First-principles data

At the DFT (r2SCAN) level, MgPt2Zn (space group P4/mmm) shows a plasma frequency of 6.44 eV, a rms Fermi velocity of 10.4 ×10⁵ m/s, a resistivity times mean free path of 13.0 ×10⁻¹⁶ Ω m², a lowest plasma frequency of 5.89 eV, a highest plasma frequency of 7.42 eV and a resistivity times mean free path along best axis of 9.96 ×10⁻¹⁶ Ω m².
According to DFT (r2SCAN), Nb2V4Ge3C3 (space group C2/c, No. 15) has a plasma frequency of 3.36 eV, a rms Fermi velocity of 3.26 ×10⁵ m/s, a resistivity times mean free path of 15.8 ×10⁻¹⁶ Ω m², a lowest plasma frequency of 2.78 eV, a highest plasma frequency of 3.62 eV and a resistivity times mean free path along best axis of 13.8 ×10⁻¹⁶ Ω m².
According to DFT (r2SCAN), spinel CuCo2Se4 (space group Fd-3m) has a plasma frequency of 2.68 eV, a rms Fermi velocity of 3.20 ×10⁵ m/s and a resistivity times mean free path of 23.1 ×10⁻¹⁶ Ω m².
According to DFT (r2SCAN), Zr6Fe5Co (space group Immm, No. 71) has a plasma frequency of 3.40 eV, a rms Fermi velocity of 3.99 ×10⁵ m/s, a resistivity times mean free path of 18.2 ×10⁻¹⁶ Ω m², a lowest plasma frequency of 3.34 eV, a highest plasma frequency of 3.46 eV and a resistivity times mean free path along best axis of 17.0 ×10⁻¹⁶ Ω m².
According to DFT (r2SCAN), Zr4Os2N (space group Fd-3m, No. 227) has a plasma frequency of 1.62 eV, a rms Fermi velocity of 2.36 ×10⁵ m/s and a resistivity times mean free path of 48.8 ×10⁻¹⁶ Ω m².
According to DFT (r2SCAN), V4Rh4Pt5 (space group I4/m, No. 87) has a plasma frequency of 2.80 eV, a rms Fermi velocity of 2.41 ×10⁵ m/s, a resistivity times mean free path of 16.2 ×10⁻¹⁶ Ω m², a lowest plasma frequency of 2.36 eV, a highest plasma frequency of 3.51 eV and a resistivity times mean free path along best axis of 10.5 ×10⁻¹⁶ Ω m².
At the DFT (r2SCAN) level, LaRu2PdGa4 (space group R-3m, No. 166) shows a plasma frequency of 4.19 eV, a rms Fermi velocity of 4.76 ×10⁵ m/s, a resistivity times mean free path of 14.9 ×10⁻¹⁶ Ω m², a lowest plasma frequency of 2.42 eV, a highest plasma frequency of 4.83 eV and a resistivity times mean free path along best axis of 11.8 ×10⁻¹⁶ Ω m².
At the DFT (r2SCAN) level, Li3Zn2 (space group R-3m) shows a plasma frequency of 6.39 eV, a rms Fermi velocity of 8.37 ×10⁵ m/s, a resistivity times mean free path of 11.0 ×10⁻¹⁶ Ω m², a lowest plasma frequency of 4.54 eV, a highest plasma frequency of 7.14 eV and a resistivity times mean free path along best axis of 9.32 ×10⁻¹⁶ Ω m².
According to DFT (r2SCAN), Ba2RhSbO6 (space group Fm-3m, No. 225) has a plasma frequency of 1.21 eV, a rms Fermi velocity of 1.89 ×10⁵ m/s and a resistivity times mean free path of 91.4 ×10⁻¹⁶ Ω m².
At the DFT (r2SCAN) level, SrMgPd (space group P4/nmm, No. 129) shows a plasma frequency of 3.66 eV, a rms Fermi velocity of 6.06 ×10⁵ m/s, a resistivity times mean free path of 23.8 ×10⁻¹⁶ Ω m², a lowest plasma frequency of 2.40 eV, a highest plasma frequency of 4.15 eV and a resistivity times mean free path along best axis of 19.6 ×10⁻¹⁶ Ω m².
At the DFT (r2SCAN) level, TiNbAuZn (space group Pmmm, No. 47) shows a plasma frequency of 4.65 eV, a rms Fermi velocity of 4.36 ×10⁵ m/s, a resistivity times mean free path of 10.8 ×10⁻¹⁶ Ω m², a lowest plasma frequency of 4.28 eV, a highest plasma frequency of 5.27 eV and a resistivity times mean free path along best axis of 8.21 ×10⁻¹⁶ Ω m².
According to DFT (r2SCAN), SmAuAs2 (space group Cmce, No. 64) has a plasma frequency of 3.48 eV, a rms Fermi velocity of 8.49 ×10⁵ m/s, a resistivity times mean free path of 37.3 ×10⁻¹⁶ Ω m², a lowest plasma frequency of 1.10 eV, a highest plasma frequency of 5.47 eV and a resistivity times mean free path along best axis of 16.5 ×10⁻¹⁶ Ω m².
According to DFT (r2SCAN), YSc3Pd4 (space group P4/mmm, No. 123) has a plasma frequency of 6.14 eV, a rms Fermi velocity of 6.75 ×10⁵ m/s, a resistivity times mean free path of 9.00 ×10⁻¹⁶ Ω m², a lowest plasma frequency of 6.11 eV, a highest plasma frequency of 6.19 eV and a resistivity times mean free path along best axis of 8.86 ×10⁻¹⁶ Ω m².
At the DFT (r2SCAN) level, CoSbTe (space group Pmn21, No. 31) shows a plasma frequency of 1.88 eV, a rms Fermi velocity of 3.64 ×10⁵ m/s, a resistivity times mean free path of 57.0 ×10⁻¹⁶ Ω m², a lowest plasma frequency of 1.42 eV, a highest plasma frequency of 2.28 eV and a resistivity times mean free path along best axis of 44.9 ×10⁻¹⁶ Ω m².
At the DFT (r2SCAN) level, Ca2Pd8As (space group Amm2) shows a plasma frequency of 3.44 eV, a rms Fermi velocity of 4.11 ×10⁵ m/s, a resistivity times mean free path of 18.3 ×10⁻¹⁶ Ω m², a lowest plasma frequency of 2.39 eV, a highest plasma frequency of 3.95 eV and a resistivity times mean free path along best axis of 13.7 ×10⁻¹⁶ Ω m².
According to r2SCAN+rVV10, CaPtBi2 (space group P4/nmm, No. 129) has a plasma frequency of 5.02 eV, a rms Fermi velocity of 7.47 ×10⁵ m/s, a resistivity times mean free path of 16.5 ×10⁻¹⁶ Ω m², a lowest plasma frequency of 2.38 eV, a highest plasma frequency of 5.91 eV and a resistivity times mean free path along best axis of 12.3 ×10⁻¹⁶ Ω m².
At the DFT (r2SCAN) level, HfCo3B2 (space group P6/mmm, No. 191) shows a plasma frequency of 4.54 eV, a rms Fermi velocity of 4.73 ×10⁵ m/s, a resistivity times mean free path of 12.1 ×10⁻¹⁶ Ω m², a lowest plasma frequency of 2.91 eV, a highest plasma frequency of 6.71 eV and a resistivity times mean free path along best axis of 6.07 ×10⁻¹⁶ Ω m².
According to DFT (r2SCAN), CoGaGe2 (space group Cmcm) has a plasma frequency of 3.52 eV, a rms Fermi velocity of 4.66 ×10⁵ m/s, a resistivity times mean free path of 21.8 ×10⁻¹⁶ Ω m², a lowest plasma frequency of 2.66 eV, a highest plasma frequency of 3.97 eV and a resistivity times mean free path along best axis of 19.1 ×10⁻¹⁶ Ω m².
According to DFT (r2SCAN), TiPd2Au (space group P4/mmm, No. 123) has a plasma frequency of 4.12 eV, a rms Fermi velocity of 4.46 ×10⁵ m/s, a resistivity times mean free path of 14.1 ×10⁻¹⁶ Ω m², a lowest plasma frequency of 4.04 eV, a highest plasma frequency of 4.16 eV and a resistivity times mean free path along best axis of 13.1 ×10⁻¹⁶ Ω m².
According to DFT (r2SCAN), HfPS (space group Immm, No. 71) has a plasma frequency of 1.86 eV, a rms Fermi velocity of 4.05 ×10⁵ m/s, a resistivity times mean free path of 63.0 ×10⁻¹⁶ Ω m², a lowest plasma frequency of 0.82 eV, a highest plasma frequency of 2.95 eV and a resistivity times mean free path along best axis of 26.7 ×10⁻¹⁶ Ω m².
At the r2SCAN+rVV10 level, Cs3Pb2Br9 (space group P-3m1) shows a plasma frequency of 0.50 eV, a rms Fermi velocity of 2.46 ×10⁵ m/s, a resistivity times mean free path of 508 ×10⁻¹⁶ Ω m², a lowest plasma frequency of 0.31 eV, a highest plasma frequency of 0.57 eV and a resistivity times mean free path along best axis of 389 ×10⁻¹⁶ Ω m².
According to DFT (r2SCAN), Sr4Ca3Sn3N2 (space group Cmmm) has a plasma frequency of 1.54 eV, a rms Fermi velocity of 4.83 ×10⁵ m/s, a resistivity times mean free path of 106 ×10⁻¹⁶ Ω m², a lowest plasma frequency of 0.58 eV, a highest plasma frequency of 2.05 eV and a resistivity times mean free path along best axis of 60.5 ×10⁻¹⁶ Ω m².
At the r2SCAN+U level, Ba2FeSnO6 (space group Fm-3m) shows a plasma frequency of 1.77 eV, a rms Fermi velocity of 2.66 ×10⁵ m/s, a resistivity times mean free path of 49.6 ×10⁻¹⁶ Ω m² and a spin polarisation of current of 100 %.
According to DFT (r2SCAN), La2YMgCo (space group P4/mmm, No. 123) has a plasma frequency of 3.46 eV, a rms Fermi velocity of 3.07 ×10⁵ m/s, a resistivity times mean free path of 14.0 ×10⁻¹⁶ Ω m², a lowest plasma frequency of 3.43 eV, a highest plasma frequency of 3.47 eV and a resistivity times mean free path along best axis of 13.8 ×10⁻¹⁶ Ω m².
According to DFT (r2SCAN), Cu4Sn2S5 (space group R-3m, No. 166) has a plasma frequency of 2.56 eV, a rms Fermi velocity of 3.10 ×10⁵ m/s, a resistivity times mean free path of 24.5 ×10⁻¹⁶ Ω m², a lowest plasma frequency of 1.82 eV, a highest plasma frequency of 2.86 eV and a resistivity times mean free path along best axis of 19.8 ×10⁻¹⁶ Ω m².
According to DFT (r2SCAN), TiCrFe (space group Amm2) has a plasma frequency of 2.50 eV, a rms Fermi velocity of 2.08 ×10⁵ m/s, a resistivity times mean free path of 18.6 ×10⁻¹⁶ Ω m², a lowest plasma frequency of 2.14 eV, a highest plasma frequency of 2.77 eV and a resistivity times mean free path along best axis of 15.6 ×10⁻¹⁶ Ω m².
According to DFT (r2SCAN), Sc2NbRh5B2 (space group P4/mbm) has a plasma frequency of 3.83 eV, a rms Fermi velocity of 4.59 ×10⁵ m/s, a resistivity times mean free path of 16.8 ×10⁻¹⁶ Ω m², a lowest plasma frequency of 1.95 eV, a highest plasma frequency of 6.03 eV and a resistivity times mean free path along best axis of 7.24 ×10⁻¹⁶ Ω m².
According to DFT (r2SCAN), Y5Mg4Au (space group P4/mmm) has a plasma frequency of 3.17 eV, a rms Fermi velocity of 3.69 ×10⁵ m/s, a resistivity times mean free path of 19.5 ×10⁻¹⁶ Ω m², a lowest plasma frequency of 2.96 eV, a highest plasma frequency of 3.28 eV and a resistivity times mean free path along best axis of 18.2 ×10⁻¹⁶ Ω m².
According to DFT (r2SCAN), PaGe3 (space group Pm-3m, No. 221) has a plasma frequency of 6.94 eV, a rms Fermi velocity of 7.60 ×10⁵ m/s and a resistivity times mean free path of 8.23 ×10⁻¹⁶ Ω m².
At the DFT (r2SCAN) level, YAu2Sb (space group I4/mmm) shows a plasma frequency of 6.04 eV, a rms Fermi velocity of 9.41 ×10⁵ m/s, a resistivity times mean free path of 13.4 ×10⁻¹⁶ Ω m², a lowest plasma frequency of 5.51 eV, a highest plasma frequency of 6.98 eV and a resistivity times mean free path along best axis of 10.8 ×10⁻¹⁶ Ω m².
According to DFT (r2SCAN), MgPd2Au (space group P4/mmm, No. 123) has a plasma frequency of 6.10 eV, a rms Fermi velocity of 7.35 ×10⁵ m/s, a resistivity times mean free path of 11.1 ×10⁻¹⁶ Ω m², a lowest plasma frequency of 5.83 eV, a highest plasma frequency of 6.60 eV and a resistivity times mean free path along best axis of 10.0 ×10⁻¹⁶ Ω m².
At the DFT (r2SCAN) level, TiAg2Zn4 (space group Cmmm, No. 65) shows a plasma frequency of 5.00 eV, a rms Fermi velocity of 6.63 ×10⁵ m/s, a resistivity times mean free path of 14.0 ×10⁻¹⁶ Ω m², a lowest plasma frequency of 4.80 eV, a highest plasma frequency of 5.23 eV and a resistivity times mean free path along best axis of 12.7 ×10⁻¹⁶ Ω m².